Calculated properties

With DD-RSH-CAM, as a correction to r²SCAN, we obtain for a (10-14) slab of dolomite-type MgSn(BO3)2 (remark: about 0.5 eV less on a face of like energy) a surface EA (DD-RSH-CAM) of 2.50 eV and an ionisation energy of the most stable surface (DD-RSH-CAM) of 10.43 eV.